Simulation summary

Q: What does PBE0 give for spinel-type C₄K₂N₄Zn?
A: The unit cell volume is 2013 Å³ and the number of atoms in the cell is 88.

Q: What does GGA-PBEsol give for tetragonal BaO₃Ti in P4mm?
A: The unit cell volume (5 atoms) is 63.76 Å³.